HSE06 gives tetragonal AsCa₄OSb (I4mm) (+1.6% biaxial strain in the (100) plane) a lowest optical phonon at the zone centre (negative if imaginary) of 86.82 cm⁻¹.